{"formula": "Ge₂NiPdSi₂Zr₄", "sg": "Cm", "xc": "PBEsol", "density of states within about 0.2 eV of the Fermi energy [states/eV per atom]": 0.495}